DFT results

Q: What does r2SCAN+rVV10 give for rhombohedral tin(IV) selenide in R-3m?
A: The unit cell volume (hexagonal axes) is 240.8 Å³ and the number of atoms in the cell is 9.

Q: What does r²SCAN give for trigonal B4CMoRe2 in P3m1?
A: The cell volume (Z = 1) is 75.20 Å³.

Task: estimate the PBEsol result for USiO4 in I41/a.
Answer: cell volume (24 atoms) 269.2 Å³

Task: estimate the PBE0 result for alpha-aluminum oxide in R-3c.
Answer: cell volume (hexagonal axes, Z = 6) 254.1 Å³

Q: What does r²SCAN give for tetragonal Al5CuNb2 in P4/mmm?
A: The volume of the conventional unit cell is 124.7 Å³ and the number of formula units Z is 1.

Q: What does PBEsol give for monoclinic silicon dioxide in C2?
A: The unit cell volume is 417.1 Å³, the number of formula units Z is 8 and the volume per atom is 17.38 Å³.

Q: What does r²SCAN give for Ca3RhO6 in Fm-3m?
A: The unit-cell volume (Z = 4) is 532.2 Å³.

Q: What does r²SCAN give for tetragonal CdCsNaTe2 in I-4m2?
A: The cell volume V (10 atoms) is 368.9 Å³.